DFT results

AlB2N3 (space group P63mc, No. 186) was studied in PET-OMAD-S (machine-learned potential), where its directionally averaged lattice thermal conductivity κ_L at 300 K equals 98.36 W m-1 K-1, its κ_ph(300 K) perpendicular to the c axis equals 114.4 W m-1 K-1, its lattice thermal conductivity κ_L along c at 300 K equals 66.31 W m-1 K-1 and its average κ_L at 300 K (isotopically pure) equals 104.2 W m-1 K-1.